First-principles data

Within r²SCAN, RuSbO₄ in I4₁md, #109 is found to have a √⟨u²⟩ per Cartesian component for Ru at 298 K of 0.049 Å, a √⟨u²⟩ per Cartesian component for Sb at 298 K of 0.051 Å and a √⟨u²⟩ per Cartesian component for O at 298 K of 0.072 Å.
MnTi2SbO8 in Cmmm was studied in r2SCAN+U, where its √⟨u²⟩ per Cartesian component for Mn at 298 K equals 0.060 Å, its √⟨u²⟩ per Cartesian component for Ti at 298 K equals 0.069 Å, its √⟨u²⟩ per Cartesian component for Sb at 298 K equals 0.054 Å and its √⟨u²⟩ per Cartesian component for O at 298 K equals 0.075 Å.